| Compound | Symmetry | Functional | Electron density of states mass [m_e] | Effective density of conduction states at 300 K [per cm³] | Distance to the next conduction band of its spin [eV] | Distance to the conduction bottom of the other spin [eV] | Hole density of states mass [m_e] | Effective density of valence states at 300 K [per cm³] |
|---|---|---|---|---|---|---|---|---|
| Rb$_2$NaUF$_8$ | I$\bar{4}$m2 | r2SCAN+U | 18 | 2e+21 | 0.00 | 0.74 | 22 | 2.5e+21 |